{"compound": "NbMo₃S₈", "space_group": "Pmm2, orthorhombic", "method": "r2SCAN+D3(BJ)", "volume of the unit cell [Å³]": 217.8, "number of atoms in the cell": 12}